With r2SCAN, we obtain for FeRu5Sn6 (space group C2/m) (remark: another spin order may be lower) a magnetic moment of 5.51 μB per formula unit.
With r2SCAN+rVV10, we obtain for La3Pd4Zn4 (space group Immm) a magnetic moment per formula unit of 0.00 μB.
With HSE12s, we obtain for double perovskite Ba2MnWO6 (space group Fm-3m) (remark: not the ground state) a net magnetic moment of 5.0 μB/formula unit.
Calculations on Ba2HfO4 (space group I4/mmm) with r2SCAN0 yield a magnetic moment of 0.00 μB/formula unit.
With r2SCAN, we obtain for Co2CuGe3 (space group Pnma) (remark: the magnetic order is undecided) a total magnetic moment of 0.38 μB/formula unit.
With r2SCAN, we obtain for Ni3Co3S8 (space group R-3m) a total spin moment of 2.42 μB per formula unit.
Calculations on calcite-type nickel(II) carbonate with vdW-DF3-opt2 (remark: in its own antiferromagnetic order) yield a net moment of 0.00 μB/formula unit.
Calculations on AgWO2I2 (space group I-4m2) with r2SCAN+rVV10 (remark: the magnetic order is undecided) yield a magnetic moment per formula unit of 0.00 μB.
Calculations on CaRh2O4 (space group Fd-3m) with r2SCAN yield a total spin moment per formula unit of 0.00 μB.
With HSE12s, we obtain for Co3N (space group P6322) (remark: other calculations of this phase find no net moment) a total magnetic moment of 6.03 μB/formula unit.
With PBE, we obtain for anti-K2NiF4-type Ba4As2O a net magnetic moment of 0.00 μB per formula unit.
Calculations on La3Ti2N6 (space group I4/mmm) with r2SCAN yield a net magnetic moment of 0.00 μB/formula unit.
Calculations on Ba2TiMnO6 (space group P4/mmm) with TPSS (remark: not the ground state) yield a magnetic moment of 3.03 μB/formula unit.
Calculations on KAgHgS2 (space group I-4m2) with r2SCAN+rVV10 yield a magnetic moment per formula unit of 0.00 μB.
With r2SCAN+D4, we obtain for GaOCl (space group Pca21) a magnetic moment of 0.00 μB per formula unit.
Calculations on UTa4Si3 (space group I4/mcm) with PBE yield a net moment of 0.00 μB/formula unit.
With r2SCAN, we obtain for Ir2Al3 (space group P-3m1) a net moment of 0.00 μB/formula unit.
With r2SCAN+rVV10, we obtain for CsBiTi2O6 (space group P4/mmm) a magnetic moment of 0.00 μB per formula unit.
With r2SCAN, we obtain for ZnIrMoS4 (space group Imm2) a total spin moment of 0.00 μB per formula unit.
With vdW-DF-C09, we obtain for CaMn4Ge6 (space group I-42m) (remark: other calculations of this phase find no net moment) a total magnetic moment of 5.88 μB per formula unit.
Calculations on Sr2OsBiO6 (space group R-3) with LAK (remark: doubtful: the run may have ended in a false, metastable or unconverged electronic or spin state) yield a net moment per formula unit of 0.00 μB.
With HSEsol, we obtain for BaCd3Zn8Te12 (space group P1) a net moment of 0.00 μB/formula unit.
With r2SCAN+rVV10, we obtain for Pb2SbCl (space group R-3m) a net magnetisation per formula unit of 0.00 μ_B.
With r2SCAN, we obtain for BaGa4 (space group I4/mmm) a net magnetisation of 0.00 μB per formula unit.